Simulation summary

Crystal  Symmetry  Functional  r²SCAN energy gap with spin-orbit interaction [eV]
RbTlCdCl<sub>6</sub>  P312, No. 149  r2SCAN + spin-orbit coupling  2.86